Simulation summary

DFT (r2SCAN) predicts that TiNb2Pd [F-43m] has a unit cell volume of 265.3 Å³, a number of formula units Z of 4 and a volume per atom of 16.58 Å³.

HSEsol predicts that WBr2Cl4 [P-1] has a cell volume V (Z = 1) of 205.0 Å³.

DFT (r2SCAN) gives Li2Zn6Al15TaO32 [R-3m] a cell volume (hexagonal axes) of 1604 Å³, a number of atoms in the cell of 168 and a volume per atom of 9.550 Å³.

DFT (r2SCAN) predicts that ZrTi4Mn5 [P4/mmm] has a cell volume (10 atoms) of 151.6 Å³.